Calculated properties

When V3Pd4 (P6/mmm) is calculated with DFT (r2SCAN), the mean Bader basin volume (V) is 10.4 Å³ and the mean Bader basin volume (Pd) is 16.8 Å³.
We ran DFT (r2SCAN) on α-VIr and found that its mean Bader basin volume (V) is 8.8 Å³ and its mean Bader basin volume (Ir) is 18.4 Å³.
We ran r²SCAN+U on RbEuMnO3 (Cmcm, No. 63) and found that its mean Bader basin volume (Rb) is 27.8 Å³, its mean Bader basin volume (Eu) is 16.4 Å³, its mean Bader basin volume (Mn) is 11.6 Å³ and its mean Bader basin volume (O) is 18.4 Å³.
When ScHf2Sb (Cmcm, No. 63) is calculated with DFT (r2SCAN), the mean Bader basin volume (Sc) is 13.4 Å³, the mean Bader basin volume (Hf) is 20.4 Å³ and the mean Bader basin volume (Sb) is 37.6 Å³.
When PbLuF5 (C2/c, No. 15) is calculated with DFT (r2SCAN), the mean Bader basin volume (Pb) is 19.7 Å³, the mean Bader basin volume (Lu) is 11.1 Å³ and the mean Bader basin volume (F) is 12.9 Å³.
When HoPt (Pnma, No. 62) is calculated with DFT (r2SCAN), the mean Bader basin volume (Ho) is 15.8 Å³ and the mean Bader basin volume (Pt) is 27.1 Å³.
When MnCrO3 (P-1, No. 2) is calculated with r²SCAN+U, the mean Bader basin volume (Mn) is 8.0 Å³, the mean Bader basin volume (Cr) is 7.7 Å³ and the mean Bader basin volume (O) is 11.5 Å³.
When Cs4UNp3Se8 (R-3m, No. 166) is calculated with r²SCAN+rVV10, the mean Bader basin volume (Cs) is 37.9 Å³, the mean Bader basin volume (U) is 22.9 Å³, the mean Bader basin volume (Np) is 22.7 Å³ and the mean Bader basin volume (Se) is 37.4 Å³.
We ran DFT (r2SCAN) on RuIrO4 (Cmmm, No. 65) and found that its mean Bader basin volume (Ru) is 10.8 Å³, its mean Bader basin volume (Ir) is 12.0 Å³ and its mean Bader basin volume (O) is 10.1 Å³.
When MgVI6 (R-3m, No. 166) is calculated with r²SCAN+U+rVV10, the mean Bader basin volume (Mg) is 6.2 Å³, the mean Bader basin volume (V) is 10.9 Å³ and the mean Bader basin volume (I) is 49.0 Å³.
When ordered Rb0.2K0.8Br (I4/mmm, No. 139) is calculated with r²SCAN+rVV10, the mean Bader basin volume (Rb) is 27.9 Å³, the mean Bader basin volume (K) is 22.4 Å³ and the mean Bader basin volume (Br) is 48.5 Å³.
We ran DFT (r2SCAN) on monoclinic silicon diphosphate and found that its mean Bader basin volume (Si) is 2.4 Å³, its mean Bader basin volume (P) is 2.7 Å³ and its mean Bader basin volume (O) is 14.3 Å³.